1. F5 Sr1 Ti1 in C2/c, No. 15: r2SCAN+U shifted to the HSE06 gap refractive index at 589 nm (at 40° from a) 1.53, refractive index at 589 nm (along b) 1.55, refractive index at 589 nm (at 47° from c) 1.56
2. H4 O9 Si2 V3 in P31m, No. 157: r2SCAN+U+rVV10 shifted to the HSE06 gap refractive index at 589 nm (across c) 1.76, refractive index at 589 nm (along c) 1.74
3. Br6 Ga1 Pa1 in C2/m, No. 12: r2SCAN+rVV10 shifted to the HSE06 gap refractive index at 589 nm (along b) 2.06, refractive index at 589 nm (nearly perpendicular to the ab plane) 2.27, refractive index at 589 nm (at 6° from a) 2.31
4. C₁₈H₂₈CuF₂N₄O₆ in P1̄, No. 2: r2SCAN+rVV10 shifted to the HSE06 gap refractive index at 589 nm (at 8° from b) 1.49, refractive index at 589 nm (at 23° from a) 1.70, refractive index at 589 nm (at 25° from c) 1.75
5. orthorhombic bismuth titanate in Aea2, No. 41: r2SCAN shifted to the HSE06 gap refractive index at 589 nm (along a) 2.45, refractive index at 589 nm (along b) 2.49, refractive index at 589 nm (along c) 2.43; vs experiment: Bi4Ti3O12 (phase not stated): refractive index = 2.6725 (at 589 nm), refractive index = 2.59 (single crystal)
6. Fe₂P₂O₇ (ferrous pyrophosphate) in C2/m, No. 12: r2SCAN+U shifted to the HSE06 gap refractive index at 589 nm (at 31° from a) 1.73, refractive index at 589 nm (at 10° from b) 1.75, refractive index at 589 nm (at 46° from c) 1.76
7. Ag1 As2 Cs1 Si1 in Cmme, No. 67: r2SCAN+rVV10 shifted to the HSE06 gap refractive index at 589 nm (along a) 3.08, refractive index at 589 nm (along b) 2.71, refractive index at 589 nm (along c) 3.50
8. VF₃ (vanadium(III) fluoride) in C2/c, No. 15: r2SCAN+U shifted to the HSE06 gap refractive index at 589 nm (nearly perpendicular to the bc plane) 1.59, refractive index at 589 nm (along b) 1.67, refractive index at 589 nm (at 4° from c) 1.70; vs experiment: VF3 (R-3c): refractive index = 1.536 (at 589 nm, in the basal plane)
9. SrSnVO5 in C2/c: r2SCAN+U shifted to the HSE06 gap refractive index at 589 nm (at 34° from a) 1.92, refractive index at 589 nm (at 56° from c) 1.96, refractive index at 589 nm (along b) 2.03
10. Br6 In1 Rb1 Tl2 in R3̄, No. 148: r2SCAN+rVV10 shifted to the HSE06 gap refractive index at 589 nm (across c) 1.99, refractive index at 589 nm (along c) 1.97
11. Ge1 O1 Rb2 Se2 in P1̄, No. 2: r2SCAN+rVV10 shifted to the HSE06 gap refractive index at 589 nm (at 34° from a) 1.83, refractive index at 589 nm (at 43° from c) 1.91, refractive index at 589 nm (at 35° from b) 2.18
12. Br6 Cs1 Pb2 Tl1 in R3, No. 146: r2SCAN+rVV10 shifted to the HSE06 gap refractive index at 589 nm (across c) 2.25, refractive index at 589 nm (along c) 2.20
13. Cs2Rb3ReO6 in C2/m: r2SCAN shifted to the HSE06 gap refractive index at 589 nm (at 10° from a) 2.01, refractive index at 589 nm (along b) 2.02, refractive index at 589 nm (nearly perpendicular to the ab plane) 2.06
14. Cu1 F1 Nb1 O3 in P1̄, No. 2: r2SCAN shifted to the HSE06 gap refractive index at 589 nm (at 38° from b) 1.88, refractive index at 589 nm (at 42° from a) 2.01, refractive index at 589 nm (at 5° from c) 2.15
15. Cl6 Na1 Rb1 Rh1 in P312, No. 149: r2SCAN+rVV10 shifted to the HSE06 gap refractive index at 589 nm (across c) 1.86, refractive index at 589 nm (along c) 2.20
16. Li3Pb2US6 in C2/m: r2SCAN shifted to the HSE06 gap refractive index at 589 nm (nearly perpendicular to the ab plane) 2.67, refractive index at 589 nm (at 8° from a) 2.89, refractive index at 589 nm (along b) 2.94
17. BiSbO₄ (bismuth antimonate) in Cmcm, No. 63: r2SCAN shifted to the HSE06 gap refractive index at 589 nm (along a) 2.20, refractive index at 589 nm (along b) 2.13, refractive index at 589 nm (along c) 2.21
18. Br6 Cs1 Sn1 Tl1 in P312, No. 149: r2SCAN+rVV10 shifted to the HSE06 gap refractive index at 589 nm (across c) 1.91, refractive index at 589 nm (along c) 1.85
19. Ba4OS3 in Pmm2: r2SCAN+rVV10 shifted to the HSE06 gap refractive index at 589 nm (along a) 2.16, refractive index at 589 nm (along b) 2.17, refractive index at 589 nm (along c) 2.17
20. Cl5 Fr4 Na1 in R3̄m, No. 166: r2SCAN+rVV10 shifted to the HSE06 gap refractive index at 589 nm (across c) 1.65, refractive index at 589 nm (along c) 1.66
21. Al1 Ca2 In1 Se5 in Cmc2₁, No. 36: r2SCAN+rVV10 shifted to the HSE06 gap refractive index at 589 nm (along a) 2.84, refractive index at 589 nm (along b) 2.82, refractive index at 589 nm (along c) 2.91
22. Mn1 S14 Si2 Y6 in P3, No. 143: r2SCAN shifted to the HSE06 gap refractive index at 589 nm (across c) 2.64, refractive index at 589 nm (along c) 2.63
23. Ho2HgO4 in C2/m: r2SCAN shifted to the HSE06 gap refractive index at 589 nm (along b) 2.05, refractive index at 589 nm (at 55° from a) 2.09, refractive index at 589 nm (at 22° from c) 2.21
24. Ca1 Cl6 H2 in C2/c, No. 15: r2SCAN+rVV10 shifted to the HSE06 gap refractive index at 589 nm (along b) 1.59, refractive index at 589 nm (perpendicular to the ab plane) 1.60, refractive index at 589 nm (along a) 1.79
25. K2 O7 Pb2 Ti2 in P3̄, No. 147: r2SCAN shifted to the HSE06 gap refractive index at 589 nm (across c) 2.03, refractive index at 589 nm (along c) 1.92
26. Rh2O3 in Pbca: r2SCAN shifted to the HSE06 gap refractive index at 589 nm (along a) 3.68, refractive index at 589 nm (along b) 3.78, refractive index at 589 nm (along c) 3.53
27. Cs2 F6 Rh1 in I4/mmm, No. 139: r2SCAN shifted to the HSE06 gap refractive index at 589 nm (across c) 1.60, refractive index at 589 nm (along c) 1.56
28. Cl1 Er1 O4 Sb2 in P4/mmm, No. 123: r2SCAN shifted to the HSE06 gap refractive index at 589 nm (across c) 2.44, refractive index at 589 nm (along c) 2.38
29. Cu1 F6 Pd2 in P4₂/mnm, No. 136: r2SCAN shifted to the HSE06 gap refractive index at 589 nm (across c) 1.87, refractive index at 589 nm (along c) 1.85
30. Cr1 O7 P2 in P2₁/c, No. 14: r2SCAN+U shifted to the HSE06 gap refractive index at 589 nm (perpendicular to the ab plane) 2.00, refractive index at 589 nm (along b) 2.21, refractive index at 589 nm (along a) 2.23
31. Cl6 Ti1 V1 in P3̄1m, No. 162: r2SCAN+U+rVV10 shifted to the HSE06 gap refractive index at 589 nm (across c) 1.95, refractive index at 589 nm (along c) 0.15
32. Ba2 Cu1 Na1 O4 in P4/mmm, No. 123: r2SCAN shifted to the HSE06 gap refractive index at 589 nm (across c) 2.28, refractive index at 589 nm (along c) 1.93